First-principles data

r2SCAN+rVV10 predicts that Ir₄Ge₃As₂Se₃ (space group No. 1) has a total spin moment per formula unit of 0.00 μB.
r²SCAN gives La₄Pt₆O₁₉ (space group No. 197) a total magnetic moment of 2.00 μB/formula unit.
HSE predicts that BiB₂AsO₆ (space group No. 1) has a net magnetic moment of 0.00 μB/formula unit.
r2SCAN+rVV10 gives cadmium hydroxide bromide (Cd(OH)Br) (space group No. 12) a total magnetic moment of 0.00 μB/formula unit.
r2SCANh gives Mg₁₅CdSn₁₆O₄₈ (space group No. 146) a magnetic moment of 0.00 μB/formula unit.
TM predicts that Cs₂Fe₄Sb₃P (space group No. 38) (remark: another spin order may be lower) has a magnetic moment of 3.98 μB per formula unit.
WC predicts that Ca₂CoWO₆ (space group No. 225) (remark: another spin order may be lower) has a magnetic moment of 2.88 μB per formula unit.
r²SCAN predicts that Pt4Al3Ge4 (space group R-3m) has a magnetic moment per formula unit of 0.00 μB.
revTPSS predicts that Au₂Nb₄N₃ (space group No. 166) has a total moment μ_tot of 0.00 μB per formula unit.
r²SCAN gives AgAsS (space group No. 62) a total spin moment per formula unit of 0.00 μB.
r2SCAN+rVV10 gives In₆Ga₂SeS₇ (space group No. 1) a total magnetic moment per formula unit of 0.00 μB.
HSE gives ScTaN₂ (space group No. 194) a magnetic moment of 0.00 μB/formula unit.